- Ti2GeC (MAX phase): Sommerfeld coefficient (experimental) 4.8 mJ/(mol K²)